DFT results

When beta-cristobalite SiO2 (Fd-3m) is calculated with r2SCAN meta-GGA, the bulk modulus B is 158 GPa. Measurements on SiO2 (amorphous, fused silica) find a bulk modulus of 36.9 GPa (Corning 7940).
When Cu2C3N3H3I2 (Cmc21) is calculated with r2SCAN with spin–orbit coupling (remark: The undoped crystal's own electrons and holes change the coefficient by 10 μV/K or more up to 10¹⁹ per cm³ at 900 K, and the second set's often at heavier doping and lower temperature too. Those values hang on the gap, and on giving electrons and holes the same relaxation time. r2SCAN usually makes a gap too narrow. HSE06 gives these bands a gap of 2.00 eV), the σaa/τ at zero doping and T = 600 K is 0.00012 ×10¹⁸ per Ω m s, the σaa/τ at zero doping and T = 900 K is 0.0042 ×10¹⁸ per Ω m s, the relaxation-time-normalized electrical conductivity of the undoped crystal parallel to the b axis at 600 K is 0.00064 ×10¹⁸ per Ω m s, the relaxation-time-normalized electrical conductivity of the undoped crystal parallel to the b axis at 900 K is 0.026 ×10¹⁸ per Ω m s, the intrinsic electrical conductivity in the c direction divided by the relaxation time at 600 K is 0.00060 ×10¹⁸ per Ω m s and the intrinsic electrical conductivity in the c direction divided by the relaxation time at 900 K is 0.028 ×10¹⁸ per Ω m s.
We ran r2SCAN+rVV10 on C13H13NO (P-1) and found that its elastic shear modulus is 5.7 GPa, its modulus of elasticity in tension is 15.0 GPa, its Poisson ratio is 0.31, its calculated density is 1.36 g/cc, its modulus of hydrostatic compression is 12.4 GPa and its elastic anisotropy (universal index) is 4.2.
When electrons in the conduction band of Y2VO4(AsO4) (I-4m2) is calculated with HSE06 with spin–orbit coupling, the S (600 K, doping 1e+18 cm⁻³) is -676 μV K⁻¹, the S (600 K, doping 1e+19 cm⁻³) is -478 μV K⁻¹, the S (600 K, doping 1e+20 cm⁻³) is -283 μV K⁻¹ and the S (600 K, doping 1e+21 cm⁻³) is -110 μV K⁻¹.
We ran r2SCAN+rVV10 on dashkovaite (C2H6MgO6) and found that its √⟨u_a²⟩ of Mg at 298 K is 0.108 Å, its b-axis RMS displacement of Mg at 298 K is 0.115 Å, its rms displacement of Mg along c at 298 K is 0.109 Å, its √⟨u_a²⟩ of H at 298 K is 0.182 Å, its b-axis RMS displacement of H at 298 K is 0.213 Å and its rms displacement of H along c at 298 K is 0.213 Å.
We ran r2SCAN meta-GGA on (H3O)2KAlF6 (Pa-3) and found that its average phonon frequency of the K atoms is 130 1/cm, its average phonon frequency of the Al atoms is 449 1/cm, its average phonon frequency of the O atoms is 481 1/cm, its average phonon frequency of the H atoms is 1614 1/cm and its average phonon frequency of the F atoms is 300 1/cm.
We ran PBEsol+SOC on ScVFe2C (P4/mmm) and found that its calculated band gap is 0.0 eV.
When Pr2Co15Al2 (R-3m) is calculated with r2SCAN meta-GGA, the mean atomic volume is 13 Å^3/atom.
When ZrPo (P63/mmc) is calculated with r2SCAN meta-GGA, the elastic shear modulus is 50.6 GPa, the modulus of elasticity in tension is 127 GPa, the Poisson ratio is 0.25, the calculated density is 9.53 g/cc, the modulus of hydrostatic compression is 84.0 GPa and the elastic anisotropy (universal index) is 1.6.
We ran DD-r2SCANH with spin-orbit coupling on Cs2TiGe3O9 (P63/m) and found that its calculated band gap is 6.4 eV.
When non-crystalline indium-germanium-selenium-sulfur (16 at.% In, 18 at.% Ge, 37 at.% Se and 29 at.% S) is calculated with r2SCAN+rVV10 (remark: a learned potential made the glass), the specific heat capacity in the harmonic approximation at 500 K is 0.346 J g⁻¹ K⁻¹ and the specific heat capacity in the harmonic approximation at 600 K is 0.349 J g⁻¹ K⁻¹.
When Nb10Si7 (P-31m) is calculated with r2SCAN+SOC, the formation energy per atom is -0.7 eV/atom.
When TaSiAs (P4/nmm) is calculated with HSEsol, the calculated band gap is 0.0 eV.
When TlCrGeSe3 (P21/m) is calculated with r2SCAN+rVV10, the Curie point is 69 K, the mean-field transition temperature TMF is 211 K, the paramagnetic Curie temperature θp is 211 K and the bandwidth of the spin-wave dispersion is 56 meV.
When electrons in Ca4Bi2O9 (P-3c1) is calculated with r2SCAN with spin–orbit coupling, the S (300 K, doping 1e+18 cm⁻³) is -407 μV K⁻¹, the S (300 K, doping 1e+19 cm⁻³) is -218 μV K⁻¹ and the S (300 K, doping 1e+20 cm⁻³) is -75 μV K⁻¹.
We ran DFT-LDA on a 2D sheet of PbAt2 (R-3m) (3-layer) and found that its surface electron affinity (EA) is 4.3 eV.